First-principles data

F₆GaInK₂ (space group R3̄, rhombohedral) / r²SCAN / E_hull: 66 meV/atom / E_coh: 3.99 eV/atom / ρ: 3.71 g/cm3
KReO4 (space group I41/a) / r²SCAN / E_hull: 0.0 meV/atom / E_coh: 5.35 eV/atom / ρ: 4.73 g/cm3 / energy of formation including the spin-orbit interaction: -2.043 eV/atom [experiment: density = 4.68 g/cm³ (tetragonal), formation enthalpy = -1104 kJ/mol, or -1.907 eV/atom (298 K)]
Cs2NiMnBr6 (space group R-3m) / r2SCAN+U+rVV10 / E_hull: 19 meV/atom / ρ: 4.73 g/cm3
C12H10O2PbS2 (space group P21/c) / r2SCAN+rVV10 / E_hull: 184 meV/atom / E_coh: 5.02 eV/atom / ρ: 2.65 g/cm3 / energy of formation including the spin-orbit interaction: -0.165 eV/atom
Ce₃Li₄Se₈ (space group R3̄m, rhombohedral) / r2SCAN+rVV10 / E_hull: 124 meV/atom / E_coh: 4.33 eV/atom / ρ: 4.55 g/cm3
C₁₃H₁₈N₄O₂ (space group P1̄, triclinic) / r2SCAN+rVV10 / E_hull: 189 meV/atom / E_coh: 4.68 eV/atom / ρ: 1.40 g/cm3
Au₅Cs₆H (space group C2/m, monoclinic) / r²SCAN / E_hull: 64 meV/atom / E_coh: 2.25 eV/atom / ρ: 5.41 g/cm3 / energy of formation including the spin-orbit interaction: -0.232 eV/atom
AsIrS (space group Pca2₁, orthorhombic) / r²SCAN / E_hull: 0.0 meV/atom / E_coh: 5.02 eV/atom / ρ: 10.13 g/cm3 / energy of formation including the spin-orbit interaction: -0.694 eV/atom [experiment: AsIrS (pyrite type, Pa-3): density = 10.23 g/cm³ (298 K, X-ray density)]